First-principles data

formula  space group  theory  result
Ag₃Ca₄F₁₂Rb  Im3̄  r2SCAN shifted to the HSE06 gap  direct absorption onset at α = 10 μm⁻¹ 7.59 eV; direct contribution to the absorption coefficient at 589 nm 0.00 per μm; limiting efficiency of a 0.5-micrometre-thick solar cell based on the direct absorption spectrum 0.0 %
Ca6PtO8  Fm-3m  r2SCAN shifted to the HSE06 gap  direct absorption onset at α = 10 μm⁻¹ 5.38 eV; direct contribution to the absorption coefficient at 589 nm 0.00 per μm; limiting efficiency of a 0.5-micrometre-thick solar cell based on the direct absorption spectrum 0.0 %
Cd₄F₁₂KNa₃  Im3̄  r2SCAN shifted to the HSE06 gap  direct absorption onset at α = 10 μm⁻¹ 7.07 eV; direct contribution to the absorption coefficient at 589 nm 0.00 per μm; limiting efficiency of a 0.5-micrometre-thick solar cell based on the direct absorption spectrum 0.0 %
Cl₆K₂LiLu  Fm3̄m  r2SCAN+rVV10 shifted to the HSE06 gap  direct absorption onset at α = 10 μm⁻¹ 6.84 eV; direct contribution to the absorption coefficient at 589 nm 0.00 per μm; limiting efficiency of a 0.5-micrometre-thick solar cell based on the direct absorption spectrum 0.0 %
Ag₂Cl₈RbTh  P1̄  r2SCAN+rVV10 shifted to the HSE06 gap  direct absorption onset at α = 10 μm⁻¹ 0.45 eV; limiting efficiency of a 0.5-micrometre-thick solar cell based on the direct absorption spectrum 11.2 %
Cl₈Na₂SnTi  P2/m  r2SCAN+rVV10 shifted to the HSE06 gap  direct absorption onset at α = 10 μm⁻¹ 0.97 eV; limiting efficiency of a 0.5-micrometre-thick solar cell based on the direct absorption spectrum 26.5 %
Cs₃NaO₉Os₂  P6₃/mmc  r2SCAN shifted to the HSE06 gap  direct absorption onset at α = 10 μm⁻¹ 0.99 eV; limiting efficiency of a 0.5-micrometre-thick solar cell based on the direct absorption spectrum 22.2 %
sodalite-type strontium sulfoaluminate  I4̄3m  r2SCAN shifted to the HSE06 gap  direct absorption onset at α = 10 μm⁻¹ 7.73 eV; direct contribution to the absorption coefficient at 589 nm 0.00 per μm; limiting efficiency of a 0.5-micrometre-thick solar cell based on the direct absorption spectrum 0.0 %
Br₆Cl₂CoNa₆  R3̄m  r2SCAN+U+rVV10 shifted to the HSE06 gap  direct absorption onset at α = 10 μm⁻¹ 4.97 eV; direct contribution to the absorption coefficient at 589 nm 0.00 per μm; limiting efficiency of a 0.5-micrometre-thick solar cell based on the direct absorption spectrum 0.0 %
K2HfTeO6  Fm-3m  r2SCAN shifted to the HSE06 gap  direct absorption onset at α = 10 μm⁻¹ 5.75 eV; direct contribution to the absorption coefficient at 589 nm 0.00 per μm; limiting efficiency of a 0.5-micrometre-thick solar cell based on the direct absorption spectrum 0.0 %
Ca₆O₈Sn  Fm3̄m  r2SCAN shifted to the HSE06 gap  direct absorption onset at α = 10 μm⁻¹ 6.17 eV; direct contribution to the absorption coefficient at 589 nm 0.00 per μm; limiting efficiency of a 0.5-micrometre-thick solar cell based on the direct absorption spectrum 0.0 %
Mg₃₁O₃₂Zn  Pm3̄m  r2SCAN shifted to the HSE06 gap  direct absorption onset at α = 10 μm⁻¹ 6.90 eV; direct contribution to the absorption coefficient at 589 nm 0.00 per μm; limiting efficiency of a 0.5-micrometre-thick solar cell based on the direct absorption spectrum 0.0 %
BaF₆Mn  Fm3̄m  r2SCAN+U shifted to the HSE06 gap  direct absorption onset at α = 10 μm⁻¹ 6.62 eV; direct contribution to the absorption coefficient at 589 nm 0.00 per μm; limiting efficiency of a 0.5-micrometre-thick solar cell based on the direct absorption spectrum 0.0 %
Fr₂I₆KLa  Fm3̄m  r2SCAN+rVV10 shifted to the HSE06 gap  direct absorption onset at α = 10 μm⁻¹ 4.68 eV; direct contribution to the absorption coefficient at 589 nm 0.00 per μm; limiting efficiency of a 0.5-micrometre-thick solar cell based on the direct absorption spectrum 0.0 %
Cl₂F₃Pu₂  C2/m  r2SCAN shifted to the HSE06 gap  direct absorption onset at α = 10 μm⁻¹ 1.97 eV; limiting efficiency of a 0.5-micrometre-thick solar cell based on the direct absorption spectrum 23.6 %
(C₆H₆O₂)(C₁₀H₂N₄)  P1̄  r2SCAN+rVV10 shifted to the HSE06 gap  direct absorption onset at α = 10 μm⁻¹ 1.76 eV; limiting efficiency of a 0.5-micrometre-thick solar cell based on the direct absorption spectrum 14.6 %
Cs2SrPbF6  Fm-3m  r2SCAN shifted to the HSE06 gap + SOC  direct absorption onset at α = 10 μm⁻¹ 5.73 eV; direct contribution to the absorption coefficient at 589 nm 0.00 per μm; limiting efficiency of a 0.5-micrometre-thick solar cell based on the direct absorption spectrum 0.0 %
F₃PdTl  Pm3̄m  r2SCAN shifted to the HSE06 gap  direct absorption onset at α = 10 μm⁻¹ 3.84 eV; direct contribution to the absorption coefficient at 589 nm 0.00 per μm; limiting efficiency of a 0.5-micrometre-thick solar cell based on the direct absorption spectrum 0.2 %